When V-phase Sc2AlSi2 is calculated with r²SCAN, the occupation n_3d per Sc atom is 2.0, the occupied Sc 3d band centre relative to E_F is -2.32 eV, the occupation n_3p per Al atom is 2.3, the occupied Al 3p band centre relative to E_F is -4.07 eV, the occupation n_3p per Si atom is 3.1 and the occupied Si 3p band centre relative to E_F is -3.71 eV.
We ran r2SCAN+U on ScInMo2O8 in P-3m1 and found that its occupation n_3d per Sc atom is 1.1, its occupied Sc 3d band center relative to the valence band maximum is -3.77 eV, its occupation n_5s per In atom is 1.9, its occupied In 5s band center relative to the valence band maximum is -0.88 eV, its occupation n_5p per In atom is 0.4 and its occupied In 5p band center relative to the valence band maximum is -3.46 eV.